Crystal; Space group; System; Method; Result
MgZn3O4; Pmn21; neutral Zn vacancy, site 4b at 0.25 0.33 0.5, Zn-rich; DFT (r2SCAN); "formation energy without structural relaxation 6.96 eV; change in net magnetisation 2 Bohr magnetons"
MgIn2SnO6; R3; electrons; HSE06+SOC; "900 K Seebeck coefficient when doped to 1e+18 carriers per cubic centimeter -463 uV/K; 900 K Seebeck coefficient when doped to 1e+19 carriers per cubic centimeter -269 uV/K; 900 K Seebeck coefficient when doped to 1e+20 carriers per cubic centimeter -104 uV/K"
film of hexagonal GaN(11-20) on CaCN2(01-12); -; -; r2SCAN+rVV10 with HSE06 band edges; "valence band lineup (GaN measured from CaCN2) -0.22 eV; conduction band lineup (GaN measured from CaCN2) -1.87 eV"
MnCo; P-3m1, no. 164; -; PET-OMat-S (machine-learned potential); volume per atom 10 A^3/atom